Calculated properties

Within DFT-r2SCAN, ordered W0.25Mo0.75 (Cm) is found to have a ρλ product along the least favorable axis of 8.86 ×10⁻¹⁶ Ω m².

Within DFT-r2SCAN, Mg3Ir2In (Cmmm) is found to have a density of states at the Fermi level with spin-orbit coupling of 0.29 per eV per atom.